According to MS-B86bl, the Ti-Sn compound Ti3Sn (Pm-3m, cubic) has a unit-cell volume (Z = 1) of 72.02 Å³.

At the DFT-LDA level, C2Mo3N2Nb (Pm, monoclinic) shows a unit cell volume of 80.95 Å³ and a number of formula units Z of 1.

At the r2SCAN meta-GGA level, Ca2Ni3RhSb4 (P-4m2) shows a unit cell volume of 200.9 Å³ and a number of atoms in the cell of 10.

At the PET-OMat-S (machine-learned potential) level, Ge2SbScSe5 (Cm, monoclinic) shows a unit cell volume (18 atoms) of 465.0 Å³.

At the r2SCAN0 level, tetragonal palladium monoxide shows a unit cell volume of 49.01 Å³, a number of atoms in the cell of 4 and a volume per atom of 12.25 Å³.

At the MACE-MPA-0 (machine-learned potential) level, the Mg-W-Cu compound Mg2WCu3 (P4/mmm, tetragonal) shows a unit cell volume (6 atoms) of 87.76 Å³.

At the rev-vdW-DF2 level, the zirconium tin sulfide ZrSn2S6 (P-3m1, trigonal) shows a volume of the unit cell of 205.7 Å³ and a number of formula units Z of 1.

At the PET-OMat-S (machine-learned potential) level, the Ru-Co-Al compound Ru2CoAl4 (R-3m, rhombohedral) shows a cell volume (hexagonal axes, Z = 3) of 303.5 Å³ and a volume per atom of 14.45 Å³.

At the r2SCAN meta-GGA level, the manganese aluminum silicide Mn10Al11Si9 (P4, tetragonal) shows a volume of the unit cell of 360.6 Å³ and a number of atoms in the cell of 30.

At the LAK level, the calcium magnesium telluride CaMgTe4 (P2_1/c, monoclinic) shows a conventional cell volume of 410.7 Å³, a number of atoms in the cell of 12 and a volume per atom of 34.22 Å³.

At the GGA-PBEsol level, H2K2P (Cm, monoclinic) shows a unit cell volume (Z = 4) of 447.6 Å³.

According to rigid-ion Morse (force field), Ba2SiO4 (barium orthosilicate) (I4/mmm, tetragonal) has a cell volume (14 atoms) of 199.4 Å³ and a volume per atom of 14.24 Å³.

According to r2SCAN+rVV10, the K-Au-Bi compound K2AuBi (Cmcm, orthorhombic) has a volume of the unit cell (16 atoms) of 550.6 Å³ and a volume per atom of 34.41 Å³.

At the rigid-ion Morse (force field) level, Al2O3 (R3m) shows a conventional cell volume (hexagonal axes, 15 atoms) of 131.8 Å³.

At the Hartree-Fock level, Cs3KAg2Sb2 (Pm) shows a cell volume V of 388.0 Å³ and a number of formula units Z of 1.

At the r2SCAN meta-GGA level, CuInSe2 (P-4m2) shows a volume of the conventional unit cell of 98.37 Å³ and a number of atoms in the cell of 4.

At the GGA-PBEsol level, B2LuS6Sc (R-3, rhombohedral) shows a conventional cell volume (hexagonal axes) of 586.7 Å³, a number of atoms in the cell of 30 and a volume per atom of 19.56 Å³.

At the rev-vdW-DF2 level, Sb6SeSn3Te11 (Cm, monoclinic) shows a volume of the unit cell of 1350 Å³ and a number of atoms in the cell of 42.

According to r2SCAN meta-GGA, CsF4H3 (R-3c, rhombohedral) has a unit-cell volume (hexagonal axes) of 723.4 Å³ and a number of atoms in the cell of 48.

According to r2SCAN meta-GGA, SrSiTeO6 (P312) has a unit cell volume (Z = 1) of 115.6 Å³.

At the GGA-PBEsol level, the lithium tantalum niobium oxide Li2TaNbO6 (R-3, rhombohedral) shows a cell volume (hexagonal axes, 30 atoms) of 317.3 Å³.

According to r2SCANh, BiNOTh2 (Cmme, orthorhombic) has a unit cell volume of 433.8 Å³ and a number of atoms in the cell of 20.

At the MACE-MPA-0 (machine-learned potential) level, the lanthanum nickel phosphide LaNiP (I4_1md, tetragonal) shows a volume of the conventional unit cell (Z = 4) of 229.2 Å³.

At the PET-MAD-S 1.6 (machine-learned potential) level, Al4BP5 (I-4m2, tetragonal) shows a cell volume V of 373.5 Å³ and a number of formula units Z of 2.

According to DFT-LDA, the Ba-Ca-Cd-Ag compound BaCaCd2Ag2 (P-3m1, trigonal) has a cell volume (6 atoms) of 152.2 Å³.

According to r2SCAN+rVV10, the terbium mercury selenide Tb6HgSe4 (C2/m, monoclinic) has a unit cell volume (22 atoms) of 572.7 Å³.

At the GGA-PBEsol level, Zr6CuAs2 (P-62m) shows a cell volume V of 172.1 Å³ and a number of formula units Z of 1.

At the PET-OMat-S (machine-learned potential) level, the Co-Ni compound CoNi (P-6m2, hexagonal) shows a unit cell volume of 21.60 Å³, a number of atoms in the cell of 2 and a volume per atom of 10.80 Å³.

At the r2SCAN meta-GGA level, the tantalum arsenide Ta2As3 (C2/m, monoclinic) shows a unit cell volume of 351.8 Å³, a number of formula units Z of 4 and a volume per atom of 17.59 Å³.

At the HSE06 hybrid DFT level, CuGaTe2 (copper gallium telluride) (Cm, monoclinic) shows a unit cell volume of 222.5 Å³ and a number of atoms in the cell of 8.

According to GGA-PBEsol, Cd2Hg5S2Te6Zn (Cm, monoclinic) has a volume of the unit cell of 994.2 Å³ and a number of formula units Z of 2.

According to GGA-PBEsol, the Mg-Ti compound MgTi (Cmme, orthorhombic) has a unit cell volume (Z = 4) of 152.3 Å³.